According to MACE-MPA-0 (machine-learned potential), NbO2 (niobium oxide) in C2/m, #12 has a unit cell volume of 337.1 Å³ and a number of formula units Z of 8.
At the DFT (r2SCAN) level, Tb6OsIr in Amm2 shows a unit cell volume (16 atoms) of 428.6 Å³.